First-principles data

- ferroelectric LiTaO3 (space group #161), H interstitial, growth conditions most conducive to defect formation: r2SCAN with HSE06 band edges formation energy in the +1 charge state with the Fermi level at the valence band maximum -2.52 eV, formation energy in the -1 charge state with the Fermi level at the valence band maximum 6.63 eV